Computed values

r²SCAN gives ordered ZnTe₀.₅S₀.₅ (No. 122) a cell volume (16 atoms) of 379.0 Å³ and a volume per atom of 23.69 Å³.

PET-OMAD-S (machine-learned potential) gives zinc telluride (ZnTe) (No. 216) a cell volume (8 atoms) of 224.1 Å³.

r²SCAN gives Zr₃Ru₂Pt (No. 123) a cell volume (Z = 1) of 106.6 Å³.

DFT-LDA predicts that Ca2TeF2 (P-3m1) has a cell volume (Z = 1) of 96.37 Å³ and a volume per atom of 19.27 Å³.

r2SCAN+rVV10 gives Cs₃BP₂ (No. 166) a cell volume (hexagonal axes) of 618.1 Å³, a number of atoms in the cell of 18 and a volume per atom of 34.34 Å³.

r²SCAN predicts that HfO2 (Pbca) has a cell volume (24 atoms) of 277.2 Å³.

GGA-PBEsol gives delta-TaN (Fm-3m) a cell volume (8 atoms) of 84.01 Å³.

PET-OMAD-S (machine-learned potential) predicts that HfTaTiSi₆ (No. 3) has a cell volume of 131.8 Å³ and a number of formula units Z of 1.

r²SCAN predicts that tau-boride Ta₂Co₂₁B₆ has a cell volume of 1141 Å³ and a number of formula units Z of 4.

PET-OMat-S+D3(BJ) (machine-learned potential) predicts that AlInGa₆Te₆Se₂ (No. 8) has a cell volume of 932.5 Å³ and a number of formula units Z of 2.

PET-OMat-S (machine-learned potential) gives SnGe3 (P63mc) a cell volume of 216.6 Å³ and a number of formula units Z of 2.

r²SCAN predicts that SrRhCd (No. 62) has a cell volume of 281.8 Å³ and a number of atoms in the cell of 12.

HSE12+SOC gives Nb₄N₂SnS (No. 187) a cell volume of 115.7 Å³ and a number of atoms in the cell of 8.

r2SCAN+U predicts that lead nickelate (PbNiO₃) (No. 62) has a cell volume of 226.0 Å³ and a number of atoms in the cell of 20.

rVV10 predicts that Ta₃VS₁₀ (No. 6) has a cell volume of 383.5 Å³, a number of formula units Z of 1 and a volume per atom of 27.39 Å³.

HSEsol gives InB3Sb2As2 (R3m) a cell volume (hexagonal axes) of 449.5 Å³ and a number of atoms in the cell of 24.

r²SCAN predicts that ZrNi6Al (P4/mmm) has a cell volume (Z = 1) of 94.96 Å³.

MS0 gives BaCdAsF (No. 129) a cell volume (8 atoms) of 187.5 Å³ and a volume per atom of 23.44 Å³.

r2SCAN+rVV10 predicts that SnPb (No. 225) has a cell volume of 243.6 Å³ and a number of formula units Z of 4.

GGA-PBE predicts that KAg₂Si₂ (No. 139) has a cell volume (10 atoms) of 212.8 Å³.

r2SCAN+rVV10 gives CdSc₂S₄ (No. 227) a cell volume of 1238 Å³ and a number of formula units Z of 8.

r²SCAN gives Nb₂MoAu (No. 40) a cell volume of 273.3 Å³, a number of formula units Z of 4 and a volume per atom of 17.08 Å³.

GGA-PBE gives trisilver tetroxide (Ag₃O₄) (No. 14) a cell volume (14 atoms) of 195.1 Å³.

HSE gives Ag2GaAlO4 (Pc) a cell volume of 213.1 Å³ and a number of atoms in the cell of 16.